Compound, Space group, Case, Functional, Remark, Calculated band gap [eV]
Tm₂Co₃Ga₉, Cmcm, -, r2SCAN, 4f levels left out, 0.00
V₂B, I4/mcm, at a pressure of 10 GPa, r2SCAN, -, 0.00
La2MgCu4Si3, P-4m2, -, HSE06, -, 0.00
Ta2Nb3VC6, P3m1, -, r2SCAN, -, 0.00
Co₂Ni₈Ge, C2/m, -, r2SCAN, -, 0.00
MgFeO(BO₃), Pnma, -, HSE06, -, 3.47
TaNbFe₄Pt₂, P4/mmm, 1/1 superlattice, LDA, -, 0.00
NbSbO₅, P1̄, -, HSE06, -, 4.13
Ga₄Al₂O₉, P1̄, -, r2SCAN, -, 3.64
CsRbSr₂Bi₂, P4mm, -, HSE06, -, 1.22
Ba₂AlSnAs, P2₁/m, lattice fixed to that of Ba₂GaSnAs, GAM, -, 0.00
MnSnS₄, P2/m, "two-dimensional (2D) nanosheet, 2-layer", rVV10, -, 0.00